Calculated properties

Q: What does DFT-r2SCAN give for ZrTi3Fe4 in P4/mmm?
A: The permittivity at 633 nm (ε1) is 3.2 and the permittivity at 633 nm (ε2) is 19.

Q: What does HSE06 + SOC give for holes in Ruddlesden-Popper Ba₃Zr₂S₇ in #139?
A: The highest power factor over relaxation time (300 K) is 9.8 ×10¹⁰ W/(m K² s), the highest power factor over relaxation time (600 K) is 27 ×10¹⁰ W/(m K² s) and the highest power factor over relaxation time (900 K) is 44 ×10¹⁰ W/(m K² s).